Calculated properties

Ti3Cu2Ga (space group P4/mmm, no. 123) by r2SCAN -> interband ε2 (0.5 eV) 65, interband ε2 (0.75 eV) 42, interband ε2 (1 eV) 28, interband ε2 (1.25 eV) 26, interband ε2 (1.5 eV) 19, interband ε2 (2 eV) 16
ScZrGa2 (space group Amm2, no. 38) by r2SCAN -> interband ε2 (3 eV) 12, interband ε2 (5 eV) 11
Y8Te4SeS3 (space group R-3m, no. 166) by r2SCAN+rVV10 -> interband ε2 (0.5 eV) 67, interband ε2 (0.75 eV) 37, interband ε2 (1 eV) 17, interband ε2 (1.25 eV) 10, interband ε2 (1.5 eV) 9.0, interband ε2 (2 eV) 13
Sr3Al2SnSi (space group Imm2, no. 44) by r2SCAN -> interband ε2 (0.5 eV) 4.2, interband ε2 (0.75 eV) 5.2, interband ε2 (1 eV) 10, interband ε2 (1.25 eV) 9.2, interband ε2 (1.5 eV) 8.2, interband ε2 (2 eV) 14
Mg4Pt2InGa (space group P-6m2) by r2SCAN -> interband ε2 (3 eV) 9.2, interband ε2 (5 eV) 5.9
SnBi (space group Fmmm, no. 69) by r2SCAN+rVV10 -> interband ε2 (0.5 eV) 154, interband ε2 (0.75 eV) 85, interband ε2 (1 eV) 50, interband ε2 (1.25 eV) 34, interband ε2 (1.5 eV) 22, interband ε2 (2 eV) 16
ZnGaAl4 (space group Cmcm, no. 63) by r2SCAN -> interband ε2 (3 eV) 8.5, interband ε2 (5 eV) 1.7
CoNi2Rh (space group I4/mmm) by r2SCAN -> interband ε2 (3 eV) 16, interband ε2 (5 eV) 4.8
Ti3CrCo2 (space group Cmmm, no. 65) by r2SCAN -> interband ε2 (3 eV) 24, interband ε2 (5 eV) 9.6
V5CrRu2 (space group I4/mmm, no. 139) by r2SCAN -> interband ε2 (3 eV) 33, interband ε2 (5 eV) 11